Calculated properties

When CAl4F6O (No. 160) is calculated with rVV10 (remark: doubtful), the average distance from the F site to its first coordination shell is 1.695 angstrom.